Calculated properties

Q: What does DFT (PBEsol) give for Li2O8IBr (I-4m2)?
A: The unit cell volume is 327.4 Å³ and the number of formula units Z is 2.

Q: What does DFT (PBEsol) give for Fe6BGe2 (No. 189)?
A: The unit cell volume is 98.82 Å³ and the number of formula units Z is 1.

Q: What does HSE06 hybrid DFT give for In2SnTa2O6 (C2/m)?
A: The unit cell volume (Z = 2) is 364.8 Å³ and the volume per atom is 16.58 Å³.

Q: What does DFT (PBEsol) give for Mg6SiO8 (Fm-3m)?
A: The unit cell volume (Z = 4) is 577.6 Å³ and the volume per atom is 9.627 Å³.

Q: What does r2SCAN meta-GGA give for LaHfPO6 (No. 149)?
A: The unit cell volume (Z = 1) is 113.4 Å³ and the volume per atom is 12.60 Å³.

Task: estimate the r²SCAN+rVV10 result for GaAl3Te6 (No. 1).
Answer: unit cell volume 317.5 Å³, number of formula units Z 1 and volume per atom 31.75 Å³

Q: What does PBE+U give for NaB2VO6 (No. 31)?
A: The unit cell volume is 272.8 Å³, the number of formula units Z is 2 and the volume per atom is 13.64 Å³.

Q: What does MACE-MPA-0+D3(BJ) (machine-learned potential) give for KAg3ZrSeS3 (R3m)?
A: The unit cell volume (hexagonal axes) is 701.9 Å³ and the number of atoms in the cell is 27.

Task: estimate the DFT (PBEsol) result for NbMo3 (No. 225).
Answer: unit cell volume 252.7 Å³, number of atoms in the cell 16 and volume per atom 15.80 Å³

Task: estimate the DFT (PBE) result for Ag3Zn3Pb2 (Pmm2).
Answer: unit cell volume (8 atoms) 167.5 Å³

Q: What does DFT-LDA give for Na2SrMgBi2 (No. 115)?
A: The unit cell volume is 194.8 Å³ and the number of atoms in the cell is 6.

Task: estimate the DFT (PBE) result for GeSi5C6 (No. 156).
Answer: unit cell volume (Z = 1) 130.2 Å³